Computed values

At the r2SCAN meta-GGA level, a neutral magnesium vacancy defect in cubic intermetallic MgZrRhCu [F4̄3m, cubic] (32-atom cell, chemical potentials of the pure elements) shows a formation enthalpy of 2.44 eV.